{"formula": "ordered Ba0.75Ca0.25O", "sg": "Amm2", "case": "(010) surface", "xc": "the study of adsorption in HSE06+D4 (starting from r2SCAN's structures)", "F adsorption energy (HSE06+D4) [eV]": 0.021}